Simulation summary

compound  symmetry  case  method  remark  result  experiment
zincblende InP  -  -  PBEsol  -  hole effective mass mh* harmonically averaged over directions 0.111 m_0; G_VRH 32.27 GPa; E_Hill 83.41 GPa; elastic constant C11 94.68 GPa; elastic constant C12 53.01 GPa  hole mass = 0.64 m_e (density-of-states), shear modulus = 34 GPa, Young's modulus = 89 GPa, C11 = 102.2 GPa (single crystal, 298 K), C12 = 57.6 GPa (single crystal, 298 K)
BiSbS3  -  sheet  r²SCAN  doubtful  hole effective mass mh* harmonically averaged over directions 1.264 m_0  -
zincblende AlP  F-43m  +3% biaxial strain in the (001) plane  PBE  -  hole effective mass mh* harmonically averaged over directions 0.328 m_0; E_strained − E_unstrained 14.03 meV per atom; mean in-plane stress σ∥ (positive = tensile) 3.482 GPa  -
rhombohedral MgGeO3  R-3c  -  mBJ  doubtful  hole effective mass mh* harmonically averaged over directions 1.509 m_0  -
tetragonal GaAl2N3  I4/mmm  +3% uniaxial strain along [100]  PBE  doubtful  hole effective mass mh* harmonically averaged over directions 0.556 m_0  -
matlockite-type CaFCl  -  -  PBEsol  doubtful  hole effective mass mh* harmonically averaged over directions 1.467 m_0  -
trigonal HgZnTe2  P3m1  -  rSCAN  -  hole effective mass mh* harmonically averaged over directions 0.121 m_0  -
Ruddlesden-Popper Sr2TiO4  I4/mmm  -3% biaxial strain in the (001) plane  WC  -  hole effective mass mh* harmonically averaged over directions 1.348 m_0; E_strained − E_unstrained 24.54 meV per atom; mean in-plane stress σ∥ (positive = tensile) -10.41 GPa  -
tetragonal ZrHfO4  I41/a  -  PBEsol  doubtful  hole effective mass mh* harmonically averaged over directions 1.604 m_0  -
InAlN2  R-3m  -  PW91  doubtful  hole effective mass mh* harmonically averaged over directions 0.708 m_0  -
O3-NaScO2  R-3m  +2% biaxial strain in the (0001) plane, other dimensions held  PW91  doubtful  hole effective mass mh* harmonically averaged over directions 1.002 m_0  -
trigonal HgZn2Te3  P3m1  -  GLLB-SC  -  hole effective mass mh* harmonically averaged over directions 0.137 m_0  -
CuAu-ordered GaAlN2  -  -  LAK  -  hole effective mass mh* harmonically averaged over directions 0.561 m_0  -
WMoTe4  -  sheet, +0.8% biaxial strain in its plane  RPBE  -  hole effective mass mh* harmonically averaged over directions 0.492 m_0  -
3C-SiC  F-43m  +2.4% uniaxial strain along [001], other dimensions held  WC  -  hole effective mass mh* harmonically averaged over directions 0.496 m_0; E_strained − E_unstrained 6.523 meV per atom; longitudinal stress in uniaxial tension (+) or compression (−) 9.266 GPa  unstrained SiC (3C, F-43m): hole mass = 0.45 m_e
tetragonal LiBeSb  P4/nmm  -  rSCAN  -  hole effective mass mh* harmonically averaged over directions 0.237 m_0  -
monoclinic NbPO5  Cc  on the lattice of NbSbO5  PBE  doubtful  hole effective mass mh* harmonically averaged over directions 2.397 m_0  -
hexagonal La2O2S  P-3m1  +3% biaxial strain in the (0001) plane  r²SCAN  -  hole effective mass mh* harmonically averaged over directions 2.048 m_0; E_strained − E_unstrained 18.17 meV per atom; mean in-plane stress σ∥ (positive = tensile) 4.728 GPa  -
TiSiO4  I-4m2  -  PBE  doubtful: the cell's symmetry or starting geometry may have kept it from a lower structure  hole effective mass mh* harmonically averaged over directions 1.623 m_0; G_VRH 25.17 GPa; E_Hill 70.15 GPa  -
rhombohedral NaInSe2  R-3m  -  TASK  -  hole effective mass mh* harmonically averaged over directions 0.654 m_0  -
B1 SrS  -  +2.4% uniaxial strain along [111], other dimensions held  LDA  -  hole effective mass mh* harmonically averaged over directions 0.504 m_0; E_strained − E_unstrained 4.333 meV per atom; longitudinal stress in uniaxial tension (+) or compression (−) 2.227 GPa  -
cubic BAs  F-43m  -  PBE+D3(BJ)  -  hole effective mass mh* harmonically averaged over directions 0.236 m_0  -
trigonal GaB3N2P2  P3m1  -  LDA  -  hole effective mass mh* harmonically averaged over directions 0.635 m_0  -
T2-MgAl2C2  -  -  PW91  -  hole effective mass mh* harmonically averaged over directions 0.617 m_0  -